DFT results

[r2SCAN] Al2Ru3Ti2W in #99: enthalpy of formation = -0.6 eV per atom
[r2SCAN+rVV10] C14H11ClN2OS in #2: zz component of the O electric-field-gradient tensor in its principal axis system = -15.2 ×10²¹ V/m², (V_xx − V_yy)/V_zz at the O site = 0.13, absolute value of eQV_zz/h at the oxygen nucleus = 9.42 MHz, highest ν_NQR(O) = 2.82 MHz, zz component of the S electric-field-gradient tensor in its principal axis system = 20.5 ×10²¹ V/m², (V_xx − V_yy)/V_zz at the S site = 0.79
[r2SCAN+rVV10 with HSE06 band edges] SrSnO3(010) (Pnma)/Rb2Te(110) (Fm-3m) heterointerface: valence band offset of SrSnO3 with respect to Rb2Te = -1.83 eV, conduction band offset of SrSnO3 with respect to Rb2Te = -0.78 eV
[r2SCAN] Ca2LaSc in P4mm: lightness (L*) = 84, CIELAB a* = -1, CIE b* = 5, CIELAB chroma C* = 5
[r2SCAN] Ge2Mo2N5 in #194: G = 73 GPa, Young's modulus = 180 GPa
[HSE06] BaCoO8P2 in #148: largest magnitude of the magnetisation integrated over one Co-centred atomic sphere = 0.98 Bohr magnetons
[r2SCAN] Hg3Pt in #129: enthalpy of formation = -0.1 eV per atom
[r2SCAN+rVV10] MgSe4Y2 spinel: energy above hull (E_hull) = 7 meV/atom, cohesive energy = 5.02 eV per atom, crystal density = 4.42 g/cm³
[PBEsol] ScCrW4 in Cm, at 6 GPa: mean atomic volume = 15 Å^3/atom
[r2SCAN+SOC] ZnGa2Te4 (zinc gallium telluride) in #111, valence-band holes (remark: The undoped crystal's own electrons and holes change the coefficient by 10 μV/K or more up to 10¹⁸ per cm³ at 900 K, and the second set's often at heavier doping and lower temperature too. Those values hang on the gap, and on giving electrons and holes the same relaxation time. r2SCAN usually makes a gap too narrow. HSE06 gives these bands a gap of 1.08 eV): max. power factor/τ (T = 300 K) = 7.2 ×10¹⁰ W/(m K² s), max. power factor/τ (T = 600 K) = 25 ×10¹⁰ W/(m K² s), max. power factor/τ (T = 900 K) = 49 ×10¹⁰ W/(m K² s)
[r2SCAN+rVV10] a-GeTeSe (atomic ratio Ge:Te:Se = 5:47:48) (remark: a learned potential made the glass): phonon heat capacity C_v(100 K) in the harmonic approximation = 0.193 J/g·K, phonon heat capacity C_v(150 K) in the harmonic approximation = 0.218 J/g·K, phonon heat capacity C_v(200 K) in the harmonic approximation = 0.229 J/g·K, phonon heat capacity C_v(250 K) in the harmonic approximation = 0.234 J/g·K, phonon heat capacity C_v(300 K) in the harmonic approximation = 0.238 J/g·K, phonon heat capacity C_v(400 K) in the harmonic approximation = 0.241 J/g·K
[r2SCAN] AlTi4Zn3 in #47: elastic stiffness C44 = 81.7 GPa, elastic stiffness C55 = 112 GPa, elastic stiffness C66 = 113 GPa
[EAM (force field)] ordered W0.5Mo0.5 in #67: mean atomic volume = 16 Å^3/atom
[HSEsol] Sb6SeSn3Te11 in #8: calculated bandgap energy = 0.5 eV
[HSE06] AlC3Ti2W2 in #187, N_{C} (next to 6 Ti), 16.7% N doping: DOS near E_F (about ±0.4 eV) = 0.378 states/eV per atom
[r2SCAN] AlLa2Mg3 in #166: zz component of the La electric-field-gradient tensor in its principal axis system = -9.65 ×10²¹ V/m², (V_xx − V_yy)/V_zz at the La site = 0.00, absolute value of eQV_zz/h at the lanthanum nucleus = 48.1 MHz, highest ν_NQR(La) = 10.3 MHz, zz component of the Mg electric-field-gradient tensor in its principal axis system = -0.62 ×10²¹ V/m², (V_xx − V_yy)/V_zz at the Mg site = 0.90